Computed values

formula  space group  theory  ΔHf [eV per atom]
PaSc3Rb4Se8  R-3m, rhombohedral  r2SCAN+rVV10  -1.77
GaZnMg6  Pm-3, cubic  PET-OMAD-S (machine-learned potential)  -0.02